Calculated properties

compound  space group  functional  result
LaAu4Al8Si  I4/mmm, tetragonal  DFT (r2SCAN)  orbital-resolved DOS at E_F for La 5d (eV⁻¹ per La atom) 0.49; orbital-resolved DOS at E_F for La 4f (eV⁻¹ per La atom) 0.10; orbital-resolved DOS at E_F for Au 5d (eV⁻¹ per Au atom) 0.043; orbital-resolved DOS at E_F for Al 3p (eV⁻¹ per Al atom) 0.23; orbital-resolved DOS at E_F for Si 3p (eV⁻¹ per Si atom) 0.20
Mn4GaAl5  C2/m, monoclinic  DFT (r2SCAN)  orbital-resolved DOS at E_F for Mn 3d (eV⁻¹ per Mn atom) 0.62; orbital-resolved DOS at E_F for Ga 4s (eV⁻¹ per Ga atom) 0.026; orbital-resolved DOS at E_F for Ga 4p (eV⁻¹ per Ga atom) 0.21; orbital-resolved DOS at E_F for Al 3p (eV⁻¹ per Al atom) 0.21
V2Ni  P42/mnm  DFT (r2SCAN)  orbital-resolved DOS at E_F for V 3d (eV⁻¹ per V atom) 1.11; orbital-resolved DOS at E_F for Ni 3d (eV⁻¹ per Ni atom) 0.65
YAl8  Pnma  DFT (r2SCAN)  orbital-resolved DOS at E_F for Y 4d (eV⁻¹ per Y atom) 0.58; orbital-resolved DOS at E_F for Al 3p (eV⁻¹ per Al atom) 0.23
BaCa2Au9  R-3m, rhombohedral  DFT (r2SCAN)  orbital-resolved DOS at E_F for Ba 5d (eV⁻¹ per Ba atom) 0.52; orbital-resolved DOS at E_F for Ca 3d (eV⁻¹ per Ca atom) 0.36; orbital-resolved DOS at E_F for Au 5d (eV⁻¹ per Au atom) 0.095
Au4SnP10  R3m, rhombohedral  DFT (r2SCAN)  orbital-resolved DOS at E_F for Au 5d (eV⁻¹ per Au atom) 0.017; orbital-resolved DOS at E_F for Sn 5s (eV⁻¹ per Sn atom) 0.031; orbital-resolved DOS at E_F for Sn 5p (eV⁻¹ per Sn atom) 0.020; orbital-resolved DOS at E_F for P 3p (eV⁻¹ per P atom) 0.021
Ti8O2N3  C2/m, monoclinic  DFT (r2SCAN)  orbital-resolved DOS at E_F for Ti 3d (eV⁻¹ per Ti atom) 0.84; orbital-resolved DOS at E_F for O 2p (eV⁻¹ per O atom) 0.082; orbital-resolved DOS at E_F for N 2p (eV⁻¹ per N atom) 0.075
Hf2Fe2Ge2C  C2/m, monoclinic  DFT (r2SCAN)  orbital-resolved DOS at E_F for Hf 5d (eV⁻¹ per Hf atom) 0.36; orbital-resolved DOS at E_F for Fe 3d (eV⁻¹ per Fe atom) 0.40; orbital-resolved DOS at E_F for Ge 4s (eV⁻¹ per Ge atom) 0.008; orbital-resolved DOS at E_F for Ge 4p (eV⁻¹ per Ge atom) 0.090; orbital-resolved DOS at E_F for C 2p (eV⁻¹ per C atom) 0.072
La2Pd4GaSb3  P-4m2, tetragonal  DFT (r2SCAN)  orbital-resolved DOS at E_F for La 5d (eV⁻¹ per La atom) 0.53; orbital-resolved DOS at E_F for La 4f (eV⁻¹ per La atom) 0.11; orbital-resolved DOS at E_F for Pd 4d (eV⁻¹ per Pd atom) 0.24; orbital-resolved DOS at E_F for Ga 4s (eV⁻¹ per Ga atom) 0.13; orbital-resolved DOS at E_F for Ga 4p (eV⁻¹ per Ga atom) 0.34; orbital-resolved DOS at E_F for Sb 5s (eV⁻¹ per Sb atom) 0.039
TiNb2Pd  P4mm  DFT (r2SCAN)  orbital-resolved DOS at E_F for Ti 3d (eV⁻¹ per Ti atom) 0.85; orbital-resolved DOS at E_F for Nb 4d (eV⁻¹ per Nb atom) 0.79; orbital-resolved DOS at E_F for Pd 4d (eV⁻¹ per Pd atom) 0.27
TaNbSe4  P-6m2, hexagonal  r²SCAN+rVV10  orbital-resolved DOS at E_F for Ta 5d (eV⁻¹ per Ta atom) 0.83; orbital-resolved DOS at E_F for Nb 4d (eV⁻¹ per Nb atom) 0.56; orbital-resolved DOS at E_F for Se 4p (eV⁻¹ per Se atom) 0.10
Pt2RhSi  Fmmm, orthorhombic  DFT (r2SCAN)  orbital-resolved DOS at E_F for Pt 5d (eV⁻¹ per Pt atom) 0.69; orbital-resolved DOS at E_F for Rh 4d (eV⁻¹ per Rh atom) 1.37; orbital-resolved DOS at E_F for Si 3p (eV⁻¹ per Si atom) 0.098
Ti2V3Al2  C2/m, monoclinic  DFT (r2SCAN)  orbital-resolved DOS at E_F for Ti 3d (eV⁻¹ per Ti atom) 1.21; orbital-resolved DOS at E_F for V 3d (eV⁻¹ per V atom) 0.66; orbital-resolved DOS at E_F for Al 3p (eV⁻¹ per Al atom) 0.15
Pd6Ag5Zn  Cmmm, orthorhombic  DFT (r2SCAN)  orbital-resolved DOS at E_F for Pd 4d (eV⁻¹ per Pd atom) 0.44; orbital-resolved DOS at E_F for Ag 4d (eV⁻¹ per Ag atom) 0.068; orbital-resolved DOS at E_F for Zn 3d (eV⁻¹ per Zn atom) 0.006
Sc3ZrPt4  I4/mmm  DFT (r2SCAN)  orbital-resolved DOS at E_F for Sc 3d (eV⁻¹ per Sc atom) 0.64; orbital-resolved DOS at E_F for Zr 4d (eV⁻¹ per Zr atom) 1.08; orbital-resolved DOS at E_F for Pt 5d (eV⁻¹ per Pt atom) 0.29
Yb2Ru3RhSi4  P-4m2, tetragonal  DFT (r2SCAN)  orbital-resolved DOS at E_F for Yb 5d (eV⁻¹ per Yb atom) 0.55; orbital-resolved DOS at E_F for Yb 4f (eV⁻¹ per Yb atom) 3.26; orbital-resolved DOS at E_F for Ru 4d (eV⁻¹ per Ru atom) 0.66; orbital-resolved DOS at E_F for Rh 4d (eV⁻¹ per Rh atom) 0.26; orbital-resolved DOS at E_F for Si 3p (eV⁻¹ per Si atom) 0.20